Calculated properties

compound  space group  case  method  maximum S²σ/τ at 300 K [×10¹⁰ W/(m K² s)]  maximum S²σ/τ at 600 K [×10¹⁰ W/(m K² s)]  maximum S²σ/τ at 900 K [×10¹⁰ W/(m K² s)]
Rb2SnO2  P212121  electrons  r2SCAN + spin-orbit coupling  9.6  19  23